Simulation summary

1. MoNb2Ti4 (#2): DFT-r2SCAN net moment 0.00 μB per atom
2. Cr3Si4Y2 (#14): DFT-r2SCAN net moment 0.00 μB per atom
3. Zr3Mn8Al (P3m1): DFT-r2SCAN net moment 0.00 μB per atom
4. CGaYb3 (#221): DFT-r2SCAN net moment 0.45 μB per atom
5. Fe5Co (P2/m): DFT-r2SCAN net moment 2.51 μB per atom
6. OsReTi2 (#225): r2SCAN+rVV10 net moment 0.00 μB per atom
7. BaAg2CuF8 (I-4): DFT-r2SCAN net moment 0.08 μB per atom
8. Ta(BF4)F4 (I-42m): r2SCAN+rVV10 net moment 0.00 μB per atom